Compound & Theory & Cell volume V (14 atoms) [Å³] & Volume per atom [Å³] \\
\hline
defect chalcopyrite zinc aluminum telluride & LDA & 408.6 & 29.18 \\